Calculated properties

r²SCAN+rVV10 run on ScUS4 in C2/m, No. 12 finished: hull distance = 72 meV per atom, crystal binding energy relative to isolated atoms = 5.53 eV/atom, mass per unit volume = 4.62 g/cc, formation energy E_f calculated with spin–orbit coupling (SOC) = -1.790 eV/atom
r2SCAN run on NaSrPt6B2 in P6/mmm finished: average net Bader charge per Na atom = 0.81 e, average net Bader charge per Sr atom = 1.40 e, average net Bader charge per Pt atom = -0.50 e, average net Bader charge per B atom = 0.41 e
r2SCAN run on SrCuMnS3 in P21/m, No. 11 finished: net magnetic moment μ = 0.67 μB per atom
r²SCAN+rVV10 run on AuZn(110)/IrAs3(110) stack finished: shortest interatomic distance across the interface = 2.51 Å, interface dipole potential = 0.46 eV